{"formula": "CoPaSn", "sg": "F-43m", "xc": "r2SCAN", "net moment [μB/formula unit]": 0.00}
{"formula": "Ba3Rh2ZrO9", "sg": "P63/mmc", "xc": "r2SCAN", "net moment [μB/formula unit]": 2.00}
{"formula": "F₂MnS₆", "sg": "C2/m", "xc": "HSE12s", "remark": "not the ground state", "net moment [μB/formula unit]": 5.00}
{"formula": "Bi₃Pt₂Sb", "sg": "P2₁", "xc": "optB86b-vdW", "net moment [μB/formula unit]": 0.00}
{"formula": "B₃Ni₅", "sg": "P-1", "xc": "r2SCAN", "net moment [μB/formula unit]": 0.00}
{"formula": "Y2GaSi", "sg": "Amm2", "xc": "r2SCAN", "net moment [μB/formula unit]": 0.00}
{"formula": "Cr₂NbO₈Ti", "sg": "Cmmm", "xc": "r2SCAN", "remark": "another spin order may be lower", "net moment [μB/formula unit]": 5.00}
{"formula": "CrCu₂GaO₄", "sg": "P-3m1", "xc": "r²SCAN+U", "net moment [μB/formula unit]": 0.00}
{"formula": "Li₂NaNpO₄", "sg": "I-4m2", "xc": "r²SCAN+U", "net moment [μB/formula unit]": 0.00}
{"formula": "L10 GaMn", "xc": "PBEsol", "remark": "other calculations of this phase find no net moment", "net moment [μB/formula unit]": 2.41}
{"formula": "B₂Ir₃Lu", "sg": "P6/mmm", "xc": "PBE", "net moment [μB/formula unit]": 0.00}
{"formula": "Al₃N₆Nd₈", "sg": "P-3m1", "xc": "r2SCAN", "remark": "4f moments left out", "net moment [μB/formula unit]": 0.00}
{"formula": "AsCuPtSe₂", "sg": "P2/c", "xc": "r²SCAN+rVV10", "net moment [μB/formula unit]": 0.00}
{"formula": "La3AlO6", "sg": "Pnma", "xc": "HSE06", "net moment [μB/formula unit]": 0.00}
{"formula": "ZnSc2Ga2O7", "sg": "P63mc", "xc": "r2SCAN", "net moment [μB/formula unit]": 0.00}
{"formula": "BiS₃Sc", "sg": "P2₁/m", "xc": "r²SCAN+rVV10", "net moment [μB/formula unit]": 0.00}
{"formula": "As₂CaCu₂Mg", "sg": "Pnnm", "xc": "r2SCAN", "net moment [μB/formula unit]": 0.00}
{"formula": "ZrCdTl6", "sg": "P4/mmm", "xc": "r2SCAN", "net moment [μB/formula unit]": 0.00}
{"formula": "YBiTe3", "sg": "R3m", "xc": "r2SCAN", "net moment [μB/formula unit]": 0.00}
{"formula": "HgMn₃STe₃", "sg": "Amm2", "xc": "vdW-DF2", "remark": "not the ground state", "net moment [μB/formula unit]": 14.50}
{"formula": "UAs", "sg": "Fm-3m", "xc": "r²SCAN+SOC", "remark": "another spin order may be lower", "net moment [μB/formula unit]": 2.29}
{"formula": "AuV", "sg": "P4/nmm", "xc": "r2SCAN", "remark": "other calculations of this phase find no net moment", "net moment [μB/formula unit]": 0.90}
{"formula": "gamma-HMnO₂", "sg": "P2₁/c", "xc": "r²SCAN+U+rVV10", "net moment [μB/formula unit]": 0.00}
{"formula": "CoFeSi", "sg": "Pnma", "xc": "r2SCAN", "remark": "doubtful: it relaxed to a cell whose proportions differ from the given one's by over 8%", "net moment [μB/formula unit]": 3.01}